Calculated properties

potassium chromium silver arsenide K₃Cr₂AgAs₄ (space group #12), transition: Néel by r²SCAN fit to orders -> Weiss temperature θ from a fit to spin-configuration energies -835 K, magnon bandwidth from energy mapping 108 meV, magnon velocity v_m by energy-mapping analysis 44.3 km s⁻¹